With HSE06+BSE, we obtain for F<sub>7</sub>KY<sub>2</sub> (Cmmm) an E<sub>b</sub>^exc of the direct-exciton ground state of 1.463 eV, an optical gap (lowest bright exciton) of 7.212 eV and an index of refraction n at a wavelength of 589 nm accounting for electron-hole attraction of 1.537.
With r²SCAN, we obtain for BiO<sub>3</sub>Sr (R3) an energy above hull (E<sub>hull</sub>) of 39 meV atom⁻¹, an energy of cohesion of 4.48 eV atom⁻¹, a mass density of 6.97 g cm⁻³ and a spin-orbit-corrected formation energy per atom of -1.861 eV atom⁻¹.
With r²SCAN+rVV10, we obtain for SSeSi (C2/m) a principal component of the electric field gradient at the silicon site of 0.32 ×10²¹ V/m², a Si-site field-gradient asymmetry parameter of 0.92, a principal component of the electric field gradient at the selenium site of -32.1 ×10²¹ V/m², a Se-site field-gradient asymmetry parameter of 0.46, a principal component of the electric field gradient at the sulfur site of -12.6 ×10²¹ V/m² and a S-site field-gradient asymmetry parameter of 0.64.
With r²SCAN, we obtain for Hf<sub>2</sub>TaTc<sub>3</sub>WZn (P4mm) a modulus of rigidity of 108 GPa and a Young's modulus (Y) of 275 GPa.
With GGA-PBEsol, we obtain for N<sub>5</sub>Ti<sub>6</sub> (C2/m) an incompressibility of 250 GPa.
With r²SCAN, we obtain for Pd<sub>2</sub>PtSc (P4/mmm) (at 10 GPa) a lowest optical phonon frequency at Γ (imaginary shown as negative) of 138.8 cm⁻¹.
Calculations on K9Fe2O7 (P213) with r²SCAN+U yield a valence-band separation E<sub>v1</sub> − E<sub>v2</sub> within the VBM spin channel of 0.00 eV and an energy separation between the spin-up and spin-down valence-band maxima of 0.26 eV.
With r²SCAN+rVV10, we obtain for digallium tetrabromide (Pnna) a B/G of 1.99, a P-wave velocity V<sub>P</sub> of 2.37 km s⁻¹, a S-wave velocity V<sub>S</sub> of 1.30 km s⁻¹, a Debye-averaged speed of sound of 1.45 km s⁻¹, a Debye temperature (Θ<sub>D</sub>) of 138 K and a κ<sub>min</sub> of 0.28 W/m·K.
Calculations on Ga-1212 (Cu<sub>2</sub>GaO<sub>7</sub>Sr<sub>2</sub>Y) with r²SCAN yield a c<sub>V</sub>(298 K) of 0.465 J/g·K.
With r²SCAN, we obtain for holmium trihydroxide (P6<sub>3</sub>/m) a root mean square atomic displacement (Ho, ∥ c, 298 K) of 0.064 Å, a 298 K rms displacement ⟨u_⊥c²⟩^(1/2) of holmium atoms of 0.080 Å, a root mean square atomic displacement (O, ∥ c, 298 K) of 0.096 Å, a 298 K rms displacement ⟨u_⊥c²⟩^(1/2) of oxygen atoms of 0.092 Å, a root mean square atomic displacement (H, ∥ c, 298 K) of 0.234 Å and a 298 K rms displacement ⟨u_⊥c²⟩^(1/2) of hydrogen atoms of 0.154 Å.
With LDA, we obtain for SrCa2V2O8 (C2/m) a m<sub>e</sub>* of 1.79 m₀.
With HSE06, we obtain for the (100) surface plane of Al<sub>2</sub>O<sub>9</sub>V<sub>4</sub> (C2/c) (O termination above V<sub>2</sub>O<sub>2</sub>, from the bulk band edges) a surface EA of 4.28 eV.